Compound & Symmetry & Theory & Result \\
\hline
M'-type TaYO4 & - & PBE & volume of the unit cell 151.2 Å³; number of formula units Z 2 \\
Au4PF & P-43m, no. 215 & PET-MAD-S 1.6 (machine-learned potential) & volume of the unit cell 134.7 Å³; number of atoms in the cell 6 \\
Bi2SbTe3 & P3m1, no. 156 & PBE+rVV10L & volume of the unit cell 407.4 Å³; number of formula units Z 2 \\
Ag2Se & Pn-3m, no. 224 & LDA & volume of the unit cell 168.1 Å³; number of formula units Z 2; volume per atom 28.01 Å³ \\